VNi6Cu2 [P-62m] by DFT (r2SCAN) -> states at the Fermi level per eV per atom of its element (V 3d) 0.69, states at the Fermi level per eV per atom of its element (Ni 3d) 0.70, states at the Fermi level per eV per atom of its element (Cu 3d) 0.15